Q: What does hybrid DFT (HSE06) give for NaLuO2 [P63/mmc]?
A: The volume of the conventional unit cell is 107.2 Å³ and the number of atoms in the cell is 8.

Q: What does DFT (r2SCAN) give for MgYRh₂SnSi [C2/m]?
A: The unit cell volume is 440.4 Å³ and the number of atoms in the cell is 24.

Task: estimate the DFT (r2SCAN) result for Y2NiRhSi2 [Pmc21].
Answer: volume of the conventional unit cell 210.5 Å³ and number of atoms in the cell 12

Q: What does DFT (r2SCAN) give for the tantalum copper silicide Ta₂CuSi [Amm2]?
A: The cell volume (8 atoms) is 119.8 Å³ and the volume per atom is 14.97 Å³.

Task: estimate the DFT-PBE result for Al3Sb2As [I-4m2].
Answer: cell volume 335.0 Å³, number of atoms in the cell 12 and volume per atom 27.92 Å³

Task: estimate the DFT-PBEsol result for the scandium tantalum niobium oxide Sc₂TaNbO₈ [P2].
Answer: unit cell volume 138.8 Å³ and number of formula units Z 1

Task: estimate the EAM (force field) result for intermetallic Co₂Pd₃Ni₃ [Pm].
Answer: volume of the conventional unit cell (Z = 1) 101.2 Å³

Task: estimate the rVV10 result for SrPbPI [Pmm2].
Answer: cell volume V 176.5 Å³ and number of formula units Z 1

Q: What does rVV10 give for the magnesium telluride MgTe [R3̄m]?
A: The unit cell volume (hexagonal axes, Z = 6) is 400.8 Å³.

Q: What does DFT (r2SCAN) give for MgZn3O4 [P-43m]?
A: The volume of the unit cell is 94.74 Å³, the number of atoms in the cell is 8 and the volume per atom is 11.84 Å³.

Task: estimate the DFT-PBE result for Hf2TiWSi8 [C222].
Answer: unit-cell volume (24 atoms) 359.9 Å³

Q: What does r2SCAN+rVV10 give for the tantalum vanadium oxide Ta₂VO₆ [P4₂/mnm]?
A: The conventional cell volume (Z = 2) is 205.9 Å³.